HSE06 hybrid DFT predicts that Sb on the Sn site in Al₄Se₇Sn [Pc, No. 7] has a (+/-) charge transition level above the VBM of 1.96 eV, a (+/-) charge transition level below the CBM of 1.25 eV, a (-/3-) charge transition level above the VBM of 2.79 eV and a (-/3-) charge transition level below the CBM of 0.42 eV.
r2SCAN meta-GGA predicts that Sr2Pd2Pb [C2/c] has a Vzz(Sr) of 4.87 ×10²¹ V/m², a Sr-site field-gradient asymmetry parameter of 0.91, a magnitude of CQ(Sr) of 35.9 MHz, a highest ν_NQR(Sr) of 5.56 MHz, a Vzz(Pd) of 10.6 ×10²¹ V/m² and a Pd-site field-gradient asymmetry parameter of 0.38.